WTa3 intermetallic (Cmmm); PET-MAD-S 1.6 (machine-learned potential); conventional cell volume: 139.9 Å³; number of atoms in the cell: 8
AuInS2 (P-4m2); PBEsol+D3(BJ); conventional cell volume: 92.20 Å³; number of atoms in the cell: 4
barium calcium silicide Ba2CaSi6 (P-3m1); PBEsol; conventional cell volume: 209.5 Å³; number of atoms in the cell: 9
barium zinc arsenide BaZnAs2 (Imm2); r2SCAN; conventional cell volume (16 atoms): 405.4 Å³
SrCa3Au2O4Cl2 (Pm); r2SCAN; conventional cell volume (12 atoms): 236.1 Å³; volume per atom: 19.67 Å³
cubic Mg2Sn; PBE; conventional cell volume: 315.5 Å³; number of formula units Z: 4; volume per atom: 26.29 Å³
Na15W4O20 (P-1); r²SCAN+U; conventional cell volume: 959.4 Å³; number of formula units Z: 2
CrIr2Zn2 (I4/mmm); r2SCAN; conventional cell volume: 135.5 Å³; number of atoms in the cell: 10
Mg3Ag2 intermetallic (I4/mmm); r²SCAN+rVV10; conventional cell volume: 186.1 Å³; number of atoms in the cell: 10
L12 ZrPt3 (Pm-3m); PBEsol; conventional cell volume: 63.86 Å³; number of atoms in the cell: 4
copper gold bromide CuAuBr4 (P31m); r²SCAN+D4; conventional cell volume (Z = 3): 564.7 Å³; volume per atom: 31.37 Å³
strontium cobalt molybdenum oxide Sr2CoMoO6 (C2/m); r²SCAN+U; conventional cell volume: 247.8 Å³; number of formula units Z: 2